First-principles data

## CuRhSnS$_4$ [Imma]
r2SCAN results
ΔE(VB1–VB2): 0.08 eV

## AuRh(SO$_4$)$_2$ [C2/m]
r2SCAN results
ΔE(VB1–VB2): 0.26 eV

## CaAg$_4$Cl$_6$ [Cm]
r2SCAN+rVV10 results
ΔE(VB1–VB2): 0.04 eV

## YGeS3 [P21/c]
r2SCAN results
ΔE(VB1–VB2): 0.21 eV

## C$_4$H$_{14}$Cl$_2$N$_2$ [P2$_1$/c]
r2SCAN+rVV10 results
ΔE(VB1–VB2): 0.05 eV

## Bi3SbO7 [P-1]
r2SCAN results
ΔE(VB1–VB2): 0.08 eV

## SrMgB$_2$O$_5$ [P2$_1$/c]
r2SCAN results
ΔE(VB1–VB2): 0.00 eV

## ferroelectric lithium niobate
r2SCAN results
ΔE(VB1–VB2): 0.00 eV